Calculations on α-FeF3 with r2SCAN+U yield an elastic constant C11 of 65.1 GPa, an elastic constant C12 of -26.7 GPa, an elastic constant C13 of 23.2 GPa, an elastic constant C33 of 105 GPa, an elastic constant C44 of 55.1 GPa and an elastic constant C14 of -26.1 GPa.
With r2SCAN, we obtain for Ruddlesden-Popper Ba2RuO4 an elastic constant C11 of 233 GPa, an elastic constant C12 of 65.3 GPa, an elastic constant C13 of 74.5 GPa, an elastic constant C33 of 190 GPa, an elastic constant C44 of 42.5 GPa and an elastic constant C66 of 66.9 GPa.
With r2SCAN, we obtain for BaUO4 [Pbcm, no. 57] an elastic constant C11 of 139 GPa, an elastic constant C12 of 63.1 GPa, an elastic constant C13 of 76.5 GPa, an elastic constant C22 of 185 GPa, an elastic constant C23 of 47.0 GPa and an elastic constant C33 of 207 GPa.
Calculations on SeS2 [C2] with r2SCAN+rVV10 yield an elastic constant C46 of 3.4 GPa.